Computed values

monoclinic RhNiCu5 (Cm, No. 8) | HSE06 | calculated energy band gap: 0.00 eV
TaNb2Mo3 (I4/mmm), I4/mmm order with 56% unlike pairs | r²SCAN | atomic volume: 16.7 Å³ per atom
koechlinite (Bi2MoO6) | r²SCAN (remark: signs depend on the cell's orientation) | piezoelectric matrix element e15 (stress-charge form): 2.63 C/m² | piezoelectric matrix element e24 (stress-charge form): -0.09 C/m² | piezoelectric matrix element e31 (stress-charge form): 1.86 C/m² | piezoelectric matrix element e32 (stress-charge form): 0.98 C/m² | piezoelectric matrix element e33 (stress-charge form): 3.07 C/m²
monoclinic Ta2IrNi8 (C2/m, No. 12), +1.5% biaxial strain parallel to (001), zero out-of-plane strain | r²SCAN | average nearest-neighbor distance ⟨dNN⟩: 2.511 angstrom | shortest Ni nearest-neighbour distance: 2.473 angstrom | distance from nickel to the furthest atom in its first coordination sphere: 2.697 angstrom
hexagonal SrCu (P6_3/mmc, No. 194) | PBEsol | atomic volume: 29.8 Å³ per atom
monoclinic AuSb(PO4)2 (C2/m, No. 12) | HSE06 | calculated energy band gap: 2.88 eV
monoclinic NiCuAu4 (C2/m, No. 12) | r²SCAN | average net Bader charge per Ni atom: 0.33 e | average net Bader charge per Cu atom: 0.34 e | average net Bader charge per Au atom: -0.17 e
tetragonal ordered Mg0.2Cd0.8Se (I-4, No. 82), native Se interstitial | r2SCAN+rVV10 with HSE06 band edges | full width at half maximum of the emission band at 300 K for electron capture at charge +1: 0.30 eV
Na8OI3Br3 (R-3m) | r2SCAN+rVV10 | average net Bader charge per Na atom: 0.86 e | average net Bader charge per O atom: -1.63 e | average net Bader charge per I atom: -0.86 e | average net Bader charge per Br atom: -0.89 e
orthorhombic MgMoO4 (Cmcm, No. 63), N substitutional on O (3-fold site), on 1 of 24 sublattice sites | HSE06 | a-axis length: 5.744 angstrom | lattice parameter b: 8.694 angstrom | cell length c: 6.444 angstrom | mean nearest-neighbor distance dNN of the dopant site: 1.872 angstrom | ΔV/V (per-atom volumes): 0.974 %
cubic VFe3 (Pm-3m, No. 221) | r²SCAN (remark: doubtful) | total magnetic moment per atom: 1.19 μ_B/atom
monoclinic SrCaLaSbO6 (Pc, No. 7) | r²SCAN | avg. on-site spring constant k of Sr: 115 N/m | avg. on-site spring constant k of Ca: 177 N/m | avg. on-site spring constant k of La: 177 N/m | avg. on-site spring constant k of Sb: 587 N/m | avg. on-site spring constant k of O: 176 N/m